Calculated properties

Within r2SCAN+SOC, conduction-band electrons in Ga4HgP4Se [#160] is found to have a maximum power factor per unit relaxation time (PF/τ) at 300 K of 16 ×10¹⁰ W/(m K² s), a maximum power factor per unit relaxation time (PF/τ) at 600 K of 52 ×10¹⁰ W/(m K² s) and a maximum power factor per unit relaxation time (PF/τ) at 900 K of 94 ×10¹⁰ W/(m K² s).
Within HSE06+SOC, conduction-band electrons in C6H8AgN3O2 [#4] is found to have a maximum power factor per unit relaxation time (PF/τ) at 300 K of 6.8 ×10¹⁰ W/(m K² s), a maximum power factor per unit relaxation time (PF/τ) at 600 K of 11 ×10¹⁰ W/(m K² s) and a maximum power factor per unit relaxation time (PF/τ) at 900 K of 13 ×10¹⁰ W/(m K² s).
Within r2SCAN+SOC, holes in the valence band of SnSrS2 [#14] is found to have a maximum power factor per unit relaxation time (PF/τ) at 300 K of 6.5 ×10¹⁰ W/(m K² s), a maximum power factor per unit relaxation time (PF/τ) at 600 K of 18 ×10¹⁰ W/(m K² s) and a maximum power factor per unit relaxation time (PF/τ) at 900 K of 31 ×10¹⁰ W/(m K² s).
Within HSE06+SOC, holes in the valence band of Ni4Ti3Sb4 [#121] is found to have a maximum power factor per unit relaxation time (PF/τ) at 300 K of 19 ×10¹⁰ W/(m K² s), a maximum power factor per unit relaxation time (PF/τ) at 600 K of 46 ×10¹⁰ W/(m K² s) and a maximum power factor per unit relaxation time (PF/τ) at 900 K of 66 ×10¹⁰ W/(m K² s).
Within HSE06+SOC, holes in the valence band of monoclinic lithium sulfate (remark: The holes are so heavy that they may hop rather than move in bands, which the calculation assumes) is found to have a maximum power factor per unit relaxation time (PF/τ) at 300 K of 8.1 ×10¹⁰ W/(m K² s), a maximum power factor per unit relaxation time (PF/τ) at 600 K of 8.6 ×10¹⁰ W/(m K² s) and a maximum power factor per unit relaxation time (PF/τ) at 900 K of 8.0 ×10¹⁰ W/(m K² s).
Within r2SCAN+SOC, holes in AgCd2InS4 [I-42m] (remark: The undoped crystal's own electrons and holes change the coefficient by 10 μV/K or more up to 10¹⁸ per cm³ at 900 K, and the second set's often at heavier doping and lower temperature too. Those values hang on the gap, and on giving electrons and holes the same relaxation time. r2SCAN usually makes a gap too narrow. HSE06 gives these bands a gap of 1.77 eV) is found to have a maximum power factor per unit relaxation time (PF/τ) at 300 K of 14 ×10¹⁰ W/(m K² s), a maximum power factor per unit relaxation time (PF/τ) at 600 K of 37 ×10¹⁰ W/(m K² s) and a maximum power factor per unit relaxation time (PF/τ) at 900 K of 53 ×10¹⁰ W/(m K² s).
Holes in PtP2S6 [C2] was studied in r2SCAN+SOC (remark: The undoped crystal's own electrons and holes change the coefficient by 10 μV/K or more up to 10¹⁸ per cm³ at 900 K, and the second set's often at heavier doping and lower temperature too. Those values hang on the gap, and on giving electrons and holes the same relaxation time. r2SCAN usually makes a gap too narrow. HSE06 gives these bands a gap of 1.85 eV), where its maximum power factor per unit relaxation time (PF/τ) at 300 K equals 8.7 ×10¹⁰ W/(m K² s), its maximum power factor per unit relaxation time (PF/τ) at 600 K equals 20 ×10¹⁰ W/(m K² s) and its maximum power factor per unit relaxation time (PF/τ) at 900 K equals 26 ×10¹⁰ W/(m K² s).
Within r2SCAN+SOC, holes in the valence band of BeNaSb [#194] (remark: The undoped crystal's own electrons and holes change the coefficient by 10 μV/K or more up to 10¹⁸ per cm³ at 900 K, and the second set's often at heavier doping and lower temperature too. Those values hang on the gap, and on giving electrons and holes the same relaxation time. r2SCAN usually makes a gap too narrow. HSE06 gives these bands a gap of 1.27 eV) is found to have a maximum power factor per unit relaxation time (PF/τ) at 300 K of 5.7 ×10¹⁰ W/(m K² s), a maximum power factor per unit relaxation time (PF/τ) at 600 K of 16 ×10¹⁰ W/(m K² s) and a maximum power factor per unit relaxation time (PF/τ) at 900 K of 39 ×10¹⁰ W/(m K² s).
Within HSE06+SOC, conduction-band electrons in MgAg6F8 [#148] is found to have a maximum power factor per unit relaxation time (PF/τ) at 300 K of 3.0 ×10¹⁰ W/(m K² s), a maximum power factor per unit relaxation time (PF/τ) at 600 K of 8.3 ×10¹⁰ W/(m K² s) and a maximum power factor per unit relaxation time (PF/τ) at 900 K of 15 ×10¹⁰ W/(m K² s).
Holes in the valence band of CdSiN2 [#33] was studied in HSE06+SOC, where its maximum power factor per unit relaxation time (PF/τ) at 300 K equals 14 ×10¹⁰ W/(m K² s), its maximum power factor per unit relaxation time (PF/τ) at 600 K equals 38 ×10¹⁰ W/(m K² s) and its maximum power factor per unit relaxation time (PF/τ) at 900 K equals 56 ×10¹⁰ W/(m K² s).
Within r2SCAN+SOC, conduction-band electrons in Ag2CaGeSe4 [#23] (remark: The undoped crystal's own electrons and holes change the coefficient by 10 μV/K or more up to 10¹⁸ per cm³ at 300 K, up to 10¹⁹ at 600 K and up to 10²⁰ at 900 K, and the second set's often at heavier doping and lower temperature too. Those values hang on the gap, and on giving electrons and holes the same relaxation time. r2SCAN usually makes a gap too narrow. HSE06 gives these bands a gap of 0.63 eV) is found to have a maximum power factor per unit relaxation time (PF/τ) at 300 K of 8.8 ×10¹⁰ W/(m K² s), a maximum power factor per unit relaxation time (PF/τ) at 600 K of 23 ×10¹⁰ W/(m K² s) and a maximum power factor per unit relaxation time (PF/τ) at 900 K of 35 ×10¹⁰ W/(m K² s).
Within HSE06+SOC, conduction-band electrons in cesium uranate [#139] is found to have a maximum power factor per unit relaxation time (PF/τ) at 300 K of 7.1 ×10¹⁰ W/(m K² s), a maximum power factor per unit relaxation time (PF/τ) at 600 K of 12 ×10¹⁰ W/(m K² s) and a maximum power factor per unit relaxation time (PF/τ) at 900 K of 18 ×10¹⁰ W/(m K² s).